{"compound": "tetragonal trinickel phosphide", "method": "r2SCAN+rVV10", "DFT (r2SCAN+rVV10) work of adhesion to the magnesium (0001) surface [J/m2]": 2.26, "γ_int with Mg(0001) (r²SCAN+rVV10) [J/m2]": 0.22, "r2SCAN+rVV10 wetting ratio with Mg(0001)": 1.593}